DFT results

PBEsol predicts that cubic Nb2O3F3 (I213) has a resistivity scaling figure of merit ρ_0 × λ of 21.0 10⁻¹⁶ Ω m², a ρ × λ (best axis) of 21.0 10⁻¹⁶ Ω m², a resistivity times electron mean free path along the axis where the product is largest of 21.0 10⁻¹⁶ Ω m² and a current spin polarisation (positive for majority spin) of 0.00 %. r²SCAN gives trigonal Na7Cr4O8 (P-3m1) a resistivity scaling figure of merit ρ_0 × λ of 45.2 10⁻¹⁶ Ω m², a ρ × λ (best axis) of 30.2 10⁻¹⁶ Ω m² and a current spin polarisation (positive for majority spin) of 0.00 %.